First-principles data

Pt2ZnIn in I4/mmm by r²SCAN -> E_hull 85 meV atom⁻¹, cohesive energy 4.35 eV per atom, density of states at the Fermi level 0.22 per eV per atom, band-structure Sommerfeld coefficient γ_band 2.08 mJ/(mol K²), mass density 14.91 g cm⁻³, formation enthalpy with spin-orbit coupling -0.508 eV per atom
ZnRuCoGe in F-43m, cubic by r²SCAN -> E_hull 97 meV atom⁻¹, cohesive energy 4.19 eV per atom, density of states at the Fermi level 0.27 per eV per atom, band-structure Sommerfeld coefficient γ_band 2.56 mJ/(mol K²), mass density 9.84 g cm⁻³
In3Ni in Cmcm, orthorhombic by r²SCAN -> E_hull 70 meV atom⁻¹, cohesive energy 3.05 eV per atom, density of states at the Fermi level 0.31 per eV per atom, band-structure Sommerfeld coefficient γ_band 2.96 mJ/(mol K²), mass density 8.36 g cm⁻³
Sn3PdRh2La3 in P-62m, hexagonal by r²SCAN -> E_hull 20 meV atom⁻¹, cohesive energy 5.01 eV per atom, density of states at the Fermi level 0.49 per eV per atom, band-structure Sommerfeld coefficient γ_band 10.44 mJ/(mol K²), mass density 8.60 g cm⁻³, formation enthalpy with spin-orbit coupling -0.943 eV per atom
Ir5TaTi6 in Cmmm, orthorhombic by r²SCAN -> E_hull 26 meV atom⁻¹, cohesive energy 6.80 eV per atom, density of states at the Fermi level 0.47 per eV per atom, band-structure Sommerfeld coefficient γ_band 13.4 mJ/(mol K²), mass density 13.09 g cm⁻³, formation enthalpy with spin-orbit coupling -0.823 eV per atom
Zr2Sb in I4/mmm by r²SCAN -> E_hull 0.0 meV atom⁻¹, cohesive energy 5.39 eV per atom, density of states at the Fermi level 0.64 per eV per atom, band-structure Sommerfeld coefficient γ_band 4.50 mJ/(mol K²), mass density 7.42 g cm⁻³, formation enthalpy with spin-orbit coupling -0.744 eV per atom
Zr5HfN5 in C2/m, monoclinic by r²SCAN -> E_hull 15 meV atom⁻¹, cohesive energy 7.13 eV per atom, density of states at the Fermi level 0.40 per eV per atom, band-structure Sommerfeld coefficient γ_band 10.4 mJ/(mol K²), mass density 8.13 g cm⁻³, formation enthalpy with spin-orbit coupling -1.788 eV per atom
AlZrY2N in P4/mmm, tetragonal by r²SCAN -> E_hull 88 meV atom⁻¹, cohesive energy 5.44 eV per atom, density of states at the Fermi level 0.54 per eV per atom, band-structure Sommerfeld coefficient γ_band 6.35 mJ/(mol K²), mass density 5.09 g cm⁻³
Ba4AlAs4 in P42/nmc by r²SCAN+rVV10 -> E_hull 72 meV atom⁻¹, cohesive energy 3.99 eV per atom, density of states at the Fermi level 0.90 per eV per atom, band-structure Sommerfeld coefficient γ_band 19.08 mJ/(mol K²), mass density 4.83 g cm⁻³
CoScAs in P-62m, hexagonal by r²SCAN -> E_hull 123 meV atom⁻¹, cohesive energy 4.81 eV per atom, density of states at the Fermi level 0.16 per eV per atom, band-structure Sommerfeld coefficient γ_band 1.14 mJ/(mol K²), mass density 6.55 g cm⁻³
La2Co3 in Immm by r²SCAN -> E_hull 38 meV atom⁻¹, cohesive energy 4.43 eV per atom, density of states at the Fermi level 0.57 per eV per atom, band-structure Sommerfeld coefficient γ_band 6.75 mJ/(mol K²), mass density 7.60 g cm⁻³
CrB2 (chromium diboride) in R-3m, rhombohedral by r²SCAN -> E_hull 13 meV atom⁻¹, cohesive energy 5.63 eV per atom, density of states at the Fermi level 0.31 per eV per atom, band-structure Sommerfeld coefficient γ_band 2.19 mJ/(mol K²), mass density 5.25 g cm⁻³ [measured: CrB2 (P6/mmm): Sommerfeld coefficient 13.59 mJ/(mol K²), density 5.22 g/cm³ (pycnometry)]